DFT results

With r2SCAN+U+rVV10, we obtain for Cl8CuFe2Rb [C2/m, monoclinic] a paramagnetic Curie–Weiss temperature of -19 K. Calculations on LiIn2AsS2 [I-4m2] with DFT-LDA yield a V/N of 23.6 Å³ per atom. Calculations on the 121Sb Mössbauer spectrum of Au3SbSn5 [P2/m, monoclinic] with r2SCAN meta-GGA yield an isomer shift (IS) at the Sb site relative to InSb of -1.28 mm/s, an antimony nuclear quadrupole coupling e²Qq of -3.07 mm/s, an electric field gradient (EFG) V_zz at antimony nuclei of 6.99 ×10²¹ V/m² and a quadrupole asymmetry parameter for antimony of 0.22. With r2SCAN+U, we obtain for CuO8S2Tl [P-3, trigonal] a net magnetization of 0.14 T. Calculations on Ba3V4O13 [C2/c] with r2SCAN meta-GGA yield a second-order elastic constant C44 of 14.1 GPa, a second-order elastic constant C55 of 16.1 GPa, a second-order elastic constant C66 of 20.4 GPa, a second-order elastic constant C15 of 1.1 GPa, a second-order elastic constant C25 of -3.4 GPa and a second-order elastic constant C35 of -13.7 GPa. With r2SCAN meta-GGA, we obtain for As4AuCu3Sr2 [P-4m2, tetragonal] a R at λ = 450 nm of 38 %, a R at λ = 550 nm of 37 %, a R at λ = 633 nm of 34 % and a R at λ = 650 nm of 35 %. Calculations on GaLi2Ni3O8 [C2/m, monoclinic] with r2SCAN+U yield a net magnetization of 0.089 T. With r2SCAN meta-GGA, we obtain for MoSi2Ta2 [P4/mbm, tetragonal] an absorptive part of the interband relative permittivity at 0.5 eV of 73, an absorptive part of the interband relative permittivity at 0.75 eV of 83, an absorptive part of the interband relative permittivity at 1 eV of 45, an absorptive part of the interband relative permittivity at 1.25 eV of 38, an absorptive part of the interband relative permittivity at 1.5 eV of 27 and an absorptive part of the interband relative permittivity at 2 eV of 19. Calculations on SrZnPoO [P63mc] with r2SCAN shifted to the HSE06 gap yield a calculated blueshift of the absorption onset from the bandgap of 0.03 eV, a direct absorption onset at α = 10 μm⁻¹ of 3.17 eV, an α_dir(589 nm) of 3.8 per μm and a η_max of an ideal 0.5 μm thick solar cell (direct transitions only) of 28.0 %. With r2SCAN+U+rVV10, we obtain for AgCl8Co2K3 [P-3m1, trigonal] a distance between the nearest cobalt and chlorine atoms of 2.21 Å, a distance between the nearest silver and chlorine atoms of 2.67 Å and a distance between the nearest potassium and chlorine atoms of 2.95 Å. With r2SCAN meta-GGA, we obtain for Ag2Au4Bi [Cmcm, orthorhombic] a V/N of 19.7 Å³ per atom. With HSE06 hybrid DFT, we obtain for O8PaPuV2 [P1, triclinic] a calculated energy gap of 1.17 eV. With r2SCAN meta-GGA, we obtain for As2CaFeMn [I-4m2, tetragonal] a magnetic moment of 0.00 μB/atom. Calculations on CrPt8 [I4/mmm, tetragonal] with r2SCAN meta-GGA yield a ρ of 19.77 g/cm^3, a signed distance to the hull of all other phases (positive above) of -10 meV atom⁻¹, an E_coh of 5.61 eV atom⁻¹ and a DOS(E_F) of 1.48 per eV per atom. With DFT-LDA, we obtain for Ni6ScSi6 [P6/mmm, hexagonal] (remark: doubtful: it includes the strain energy of another functional's geometry) a ΔE_f of -0.67 eV atom⁻¹. Calculations on a neutral S vacancy in Y2Cu(SO4)2(TeO3)2 [P-1] (S-rich) with r2SCAN meta-GGA yield an E_form of 8.71 eV.